DFT results

SrAc2S2H4 (I4/mmm, No. 139) was studied in SevenNet-0 (machine-learned potential), where its shear modulus (Hill average) equals 34.02 GPa, its Young's modulus (Hill average) equals 86.67 GPa, its elastic constant C11 equals 120.8 GPa, its elastic constant C12 equals 48.59 GPa, its elastic constant C13 equals 43.99 GPa and its elastic constant C33 equals 76.35 GPa.

Within r2SCAN, La3ZrAl8 (R3m) is found to have a colour CIELAB (L*) of 82, a colour CIELAB (a*) of -1, a colour CIELAB (b*) of 0.00 and a colour CIELAB (C*) of 1.

A Sb substitutional on Sn (Sb_Sn) in SrZnSn(PO4)2 (P-1, No. 2) (optimal growth conditions for forming the defect) was studied in r2SCAN with HSE06 band edges (remark: further charges may be stable), where its formation energy with Fermi level in mid gap equals 1.35 eV.

Sr2Zn3O5 (Immm, No. 71) was studied in r2SCAN, where its mean Bader basin volume (Sr) equals 15.8 Å³, its mean Bader basin volume (Zn) equals 10.4 Å³ and its mean Bader basin volume (O) equals 13.2 Å³.

Within HSE06, the O-O pair (O_i–O_i) in beta-trisilicon tetranitride (remark: O_i–O_i can rearrange into a lower defect) is found to have a net spin moment (charge 0) of 0 μB, a net spin moment (charge -1) of 1 μB and a net spin moment (charge -2) of 0 μB.

BiCu2O2(PO4) (Pnma) was studied in r2SCAN, where its energy above hull equals 30 meV/atom, its cohesive energy equals 4.58 eV/atom, its density equals 6.44 g/cm³ and its formation energy with spin-orbit coupling equals -1.485 eV/atom.

Within r2SCAN+rVV10 with HSE06 band edges, a film of rhombohedral TlSbTe2 (10-14) on tetragonal PrOCl (001) (remark: 4f levels left out) is found to have a valence offset (film less substrate) of 3.58 eV.

Pt8Zn2Ge (C2/m) was studied in r2SCAN, where its quadrupole coupling size (Ge) equals 39.6 MHz and its highest NQR line (Ge) equals 6.55 MHz.